Computed values

* CuGaTeSe (Cc, #9), Si dopant on a Ga site (Si$_\text{Ga}$): r²SCAN+rVV10 with HSE06 band edges (remark: further charges may be stable) zero phonon line (hole capture at charge -1) 1.15 eV, relaxation energy (hole capture at charge -1) 0.50 eV, emission peak if radiative (hole capture at charge -1) 0.65 eV, emission width at 300 K (hole capture at charge -1) 0.38 eV
* LiAcSbH (P3m1, #156): r²SCAN mean Bader basin volume (Li) 3.5 Å³, mean Bader basin volume (Ac) 26.4 Å³, mean Bader basin volume (Sb) 44.2 Å³, mean Bader basin volume (H) 11.0 Å³
* BaPd$_2$In$_9$ (P6/mmm, #191): r²SCAN electrons per atom (filled shells, Ba 5p) 6.0, band centre from the Fermi level (filled shells, Ba 5p) -14.89 eV, electrons per atom (filled shells, Pd 4d) 9.3, band centre from the Fermi level (filled shells, Pd 4d) -3.97 eV, electrons per atom (filled shells, In 5s) 1.2, band centre from the Fermi level (filled shells, In 5s) -5.52 eV
* Cd$_2$Hg$_3$S$_3$Se$_2$ (Imm2, #44): r²SCAN lowest optical phonon at the zone centre (negative if imaginary) 18.80 cm⁻¹